DFT results

* Cu$_{2}$MgS$_{4}$Si (I$\bar{4}$2m): LDA elastic constant C13 76.72 GPa, elastic constant C33 108.0 GPa, elastic constant C44 39.58 GPa, Poisson's ratio (Hill average) 0.353, longitudinal speed of sound in a polycrystal 6.071 km/s, transverse speed of sound in a polycrystal 2.891 km/s
* AgBa$_{2}$P (R$\bar{3}$m): PBEsol elastic constant C13 17.86 GPa, elastic constant C33 31.07 GPa, elastic constant C44 16.30 GPa, Poisson's ratio (Hill average) 0.280, longitudinal speed of sound in a polycrystal 2.948 km/s, transverse speed of sound in a polycrystal 1.629 km/s
* F$_{6}$InRh (R$\bar{3}$): HSE06 elastic constant C13 29.20 GPa, elastic constant C33 83.19 GPa, elastic constant C44 48.18 GPa, Poisson's ratio (Hill average) 0.139, longitudinal speed of sound in a polycrystal 3.666 km/s, transverse speed of sound in a polycrystal 2.374 km/s
* CoNiPt$_{2}$W$_{2}$ (P4mm), with the lattice vectors of Fe$_{2}$CoPt$_{2}$Ni: PBEsol elastic constant C13 352.1 GPa, elastic constant C33 516.8 GPa, elastic constant C44 261.5 GPa, largest spin moment on one atom 1.580 μB, Poisson's ratio (Hill average) 0.314, longitudinal speed of sound in a polycrystal 5.839 km/s